Computed values

Hf4MgS8 [C2/m, #12] was studied in DFT (r2SCAN), where its E_above_hull equals 11 meV atom⁻¹, its cohesion energy equals 5.67 eV/atom, its density of states at the Fermi energy equals 0.33 per eV per atom, its band value of the electronic specific heat coefficient equals 10.1 mJ/(mol K²), its ρ_calc equals 5.93 g cm⁻³ and its formation energy E_f calculated with spin–orbit coupling (SOC) equals -1.757 eV/atom.
Within DFT (r2SCAN), CoGa4Zn [Ibam, #72] is found to have an E_above_hull of 80 meV atom⁻¹, a cohesion energy of 2.97 eV/atom, a density of states at the Fermi energy of 0.23 per eV per atom, a band value of the electronic specific heat coefficient of 3.24 mJ/(mol K²) and a ρ_calc of 6.72 g cm⁻³.
Fe3GaSi2 [P6/mmm, #191] was studied in PBEsol+DMFT, where its γ equals 85.08 mJ/(mol K²).
Within r2SCAN+rVV10, stannite Cu2SiTe4Zn [I-42m, #121] is found to have a constant-volume heat capacity at 50 K of 76.8 J/(mol K), a constant-volume heat capacity at 100 K of 137.6 J/(mol K), a constant-volume heat capacity at 200 K of 177.6 J/(mol K), a constant-volume heat capacity at 298 K of 188.8 J/(mol K), a constant-volume heat capacity at 600 K of 196.8 J/(mol K) and a constant-volume heat capacity at 1000 K of 198.4 J/(mol K).